Computed values

GaAs containing 10^19.2 Zn atoms/cm³, grown at 800 °C and anion richness 0.94 (0 = anion-poor, 1 = anion-rich) | VASP (PBEsol with hybrid band edges) (remark: in holes, at the solubility limit) | base-10 logarithm of the doping limit per cm³ 19.93
SnSe containing 10^18.1 Na atoms/cm³, grown at 300 °C and anion richness 1 (0 = anion-poor, 1 = anion-rich) | VASP (PBEsol with hybrid band edges) (remark: in holes, at the solubility limit) | base-10 logarithm of the doping limit per cm³ 19.42
ZnTe doped to 10^18.3 cm⁻³ with arsenic, grown at 1000 °C in 10^−1 bar of hydrogen with the anion chemical potential a fraction 0.45 of the way from the anion-poor to the anion-rich limit, and subsequently annealed at 500 °C | VASP (PBEsol) (remark: in holes, at the solubility limit) | base-10 logarithm of the doping limit per cm³ 20.29
GaAs containing 10^20.46 Be atoms/cm³, grown at 900 °C and anion richness 0.53 (0 = anion-poor, 1 = anion-rich) | VASP (PBEsol) (remark: in holes, at the solubility limit) | base-10 logarithm of the doping limit per cm³ 20.79
SnO containing 10^17.4 Na atoms/cm³, grown at 610 °C and anion richness 1 (0 = anion-poor, 1 = anion-rich) | Our DFT code (r2SCAN) (remark: in holes, at the solubility limit) | base-10 logarithm of the doping limit per cm³ 20.00
BP doped to 10^19.6 cm⁻³ with beryllium, grown at 1050 °C in 10^−1 bar of hydrogen with the anion chemical potential a fraction 0.5 of the way from the anion-poor to the anion-rich limit, and subsequently annealed at 600 °C | VASP (PBEsol with hybrid band edges) (remark: in holes, at the solubility limit) | base-10 logarithm of the doping limit per cm³ 18.49
diamond (C), doped with 10^18.25 cm⁻³ B, grown at 1410 °C | VASP (PBEsol with hybrid band edges) (remark: in holes, at the solubility limit) | base-10 logarithm of the doping limit per cm³ 16.84
SnS containing 10^19.25 Tl atoms/cm³, grown at 700 °C and anion richness 1 (0 = anion-poor, 1 = anion-rich) | Our DFT code (r2SCAN) (remark: in holes, at the solubility limit) | base-10 logarithm of the doping limit per cm³ 20.66
Si-doped AlGaN (30% Al, [Si] = 10^19.45 cm⁻³) grown at 1150 °C with Δμ(N) = −1 eV | Our DFT code (r2SCAN, Freysoldt) (remark: the most electrons that any dose of the donor gives) | base-10 logarithm of the doping limit per cm³ 20.04
germanium (dopant: gallium, concentration: 10^20.5 atoms/cm³, growth temperature: 800 °C) | HSE (25% exact exchange in Si, 33% in Ge) defect energies with mass action (remark: in holes, at the solubility limit) | base-10 logarithm of the doping limit per cm³ 20.64
beryllium-doped GaP containing 25 mol% GaAs, with a dopant concentration of 10^19.3 cm⁻³, after growth in 10^−1 bar of hydrogen at 1000 °C and anion share 0.5 followed by annealing at 475 °C | Our DFT code (r2SCAN) (remark: in holes, at the solubility limit) | base-10 logarithm of the doping limit per cm³ 20.44
solid solution of 50 mol% WSe2 in WS2, Nb-doped at a level of 10^19.6 cm⁻³, after growth at 900 °C with anion share 0.7 | HSE06 defect energies with mass action (remark: in holes, at the solubility limit) | base-10 logarithm of the doping limit per cm³ 20.67
silicon (dopant: gallium, concentration: 10^19.5 atoms/cm³, growth temperature: 1200 °C) | VASP (PBEsol with hybrid band edges) (remark: in holes, at the solubility limit) | base-10 logarithm of the doping limit per cm³ 20.04
Na/Pb co-doped SnO (Na: 10^19.56 cm⁻³, Pb: 10^19.4 cm⁻³, growth temperature: 300 °C, anion share: 1) | VASP (PBEsol with hybrid band edges) (remark: in holes, at the solubility limit) | base-10 logarithm of the doping limit per cm³ 17.48
BAs doped to 10^18.5 cm⁻³ with beryllium, grown at 900 °C in 10^−3 bar of hydrogen with the anion chemical potential a fraction 0 of the way from the anion-poor to the anion-rich limit, and subsequently annealed at 575 °C | VASP (PBEsol) (remark: in holes, at the solubility limit) | base-10 logarithm of the doping limit per cm³ 19.87
MoSe2 containing 10^20.7 Nb atoms/cm³, grown at 900 °C and anion richness 0.8 (0 = anion-poor, 1 = anion-rich) | VASP (PBEsol) (remark: in holes, at the solubility limit) | base-10 logarithm of the doping limit per cm³ 21.02
germanium with gallium and antimony concentrations of 10^15.5 and 10^16 cm⁻³ respectively, grown at 900 °C under a hydrogen partial pressure of 10^−1 bar and post-annealed at 300 °C | VASP (PBEsol with hybrid band edges) (remark: in holes, at the solubility limit) | base-10 logarithm of the doping limit per cm³ 20.67
ZnTe with 1% CdTe, doped with 10^17.5 cm⁻³ As, grown at 950 °C with anion share 0.5 | Our DFT code (r2SCAN) (remark: in holes, at the solubility limit) | base-10 logarithm of the doping limit per cm³ 20.16
CuAlO2:Mg ([Mg] = 10^19.85 cm⁻³, growth temperature 1080 °C, anion share 0.85, Cu share 0) | Our DFT code (r2SCAN) (remark: in holes, at the solubility limit) | base-10 logarithm of the doping limit per cm³ 20.65
solid solution of 35 mol% GaAs in GaP, Zn-doped at a level of 10^16 cm⁻³, after growth at 850 °C with anion share 0.45 | Our DFT code (r2SCAN) (remark: in holes, at the solubility limit) | base-10 logarithm of the doping limit per cm³ 20.29
Ge, doped with 10^19.75 cm⁻³ Al, grown at 675 °C with 10^−1.5 bar of hydrogen, annealed at 675 °C | HSE (25% exact exchange in Si, 33% in Ge) defect energies with mass action (remark: in holes, at the solubility limit) | base-10 logarithm of the doping limit per cm³ 20.43
P/S co-doped ZnTe (P: 10^17 cm⁻³, S: 10^17.5 cm⁻³, growth temperature: 900 °C, anion share: 0.6) | VASP (PBEsol with hybrid band edges) (remark: in holes, at the solubility limit) | base-10 logarithm of the doping limit per cm³ 18.84
Si with 5% Ge, doped with 10^19.55 cm⁻³ Ga, grown at 575 °C | Our DFT code (r2SCAN) (remark: in holes, at the solubility limit) | base-10 logarithm of the doping limit per cm³ 19.42
GaP containing 10^17.05 Zn atoms/cm³, grown at 800 °C and anion richness 0.7 (0 = anion-poor, 1 = anion-rich) | Our DFT code (r2SCAN) (remark: in holes, at the solubility limit) | base-10 logarithm of the doping limit per cm³ 19.85